DFT results

crystal & space group & method & result \\
\hline
K4CdBi2 & R-3m & SCAN & unit-cell volume (hexagonal axes) 973.3 Å³; number of formula units Z 3; volume per atom 46.35 Å³ \\
tetragonal HfO$_8$SiSnTi & I$\bar{4}$m2 & SevenNet-0+D3(BJ) (machine-learned potential) & unit-cell volume (24 atoms) 275.2 Å³; volume per atom 11.47 Å³ \\